Calculated properties

BaEu₂Si₃O₁₀ (space group P2₁/m) by r2SCAN shifted to the HSE06 gap => refractive index at 589 nm (along b) 1.72, refractive index at 589 nm (nearly perpendicular to the bc plane) 1.72, refractive index at 589 nm (at 4° from c) 1.81
WRh2Pt (space group I4/mmm) by DFT (r2SCAN) => interband ε2 (0.5 eV) 111, interband ε2 (0.75 eV) 54, interband ε2 (1 eV) 45, interband ε2 (1.25 eV) 35, interband ε2 (1.5 eV) 35, interband ε2 (2 eV) 40
Pb5S2Br6 (space group C2/m) by r2SCAN+rVV10 => electrons per atom (filled shells, Pb 6s) 1.9, band centre from the valence band top (filled shells, Pb 6s) -6.78 eV, electrons per atom (filled shells, Pb 6p) 1.5, electrons per atom (filled shells, S 3p) 4.6, band centre from the valence band top (filled shells, S 3p) -1.81 eV, electrons per atom (filled shells, Br 4p) 5.4
AlN(101̄0) with a Bi(0001) overlayer by r2SCAN+rVV10 => spacing 2.64 Å
promethium oxide Pm₂O₃ (space group Ia3̄) by hybrid DFT (HSE06) (remark: 4f levels left out) => calculated band gap 5.19 eV
Mn-Ag compound Mn₃Ag₅ (space group P2/m) by hybrid DFT (HSE06) => density of states within about 0.4 eV of the Fermi level 0.287 states/eV per atom, largest spin moment on one atom 4.524 μB
Co-Ir-Pt compound Co₈IrPt₂₃ (space group P4/mmm) by DFT (r2SCAN) => bulk modulus 247 GPa
Ba3SrCu4O6 (space group P1) by optB88-vdW (remark: doubtful: it includes the strain energy of another functional's geometry) => formation energy -1.94 eV per atom